{"formula": "germanium(II) oxide", "sg": "P212121", "xc": "strained cells' stresses (r2SCAN)", "longitudinal modulus, as AMSET was given it [GPa]": 55}
{"formula": "lithium gallium sulfide", "sg": "Pna21", "xc": "strained cells' stresses (r2SCAN+rVV10)", "longitudinal modulus, as AMSET was given it [GPa]": 81}
{"formula": "magnesium orthovanadate", "sg": "R-3m", "xc": "strained cells' stresses (r2SCAN)", "longitudinal modulus, as AMSET was given it [GPa]": 220}
{"formula": "Cu2ZnGeTeS3", "sg": "Cm", "case": "temperature: 900, carriers: electrons, doping: 19", "xc": "strained cells' stresses (r2SCAN+rVV10)", "longitudinal modulus, as AMSET was given it [GPa]": 120}